Computed values

Within r2SCAN meta-GGA, Pt₃InSb₂ [Cmcm, no. 63] is found to have an electrons per atom (filled shells, Pt 5d) of 9.0, a band centre from the Fermi level (filled shells, Pt 5d) of -3.85 eV, an electrons per atom (filled shells, In 5s) of 1.3, a band centre from the Fermi level (filled shells, In 5s) of -6.06 eV, an electrons per atom (filled shells, In 5p) of 2.0 and a band centre from the Fermi level (filled shells, In 5p) of -3.87 eV.